Computed values

TlFeF6 (space group R-3) by harmonic phonons (r2SCAN, with PBEsol+U's Born charges) => r2SCAN ZPE 47.3 meV/atom, r²SCAN maximum phonon frequency ω_max 590 1/cm, lowest wavenumber of the cell-doubling phonons calculated with r2SCAN (negative if imaginary) 38 1/cm, high-to-low edge ratio of the lowest-lying vibrational band gap at the r2SCAN level (1 if no gap opens) 1.11, RMS displacement of Tl along one axis at 0 K (r2SCAN) 0.0353 Å, thallium phonon band centre ω_av (r2SCAN) 113 1/cm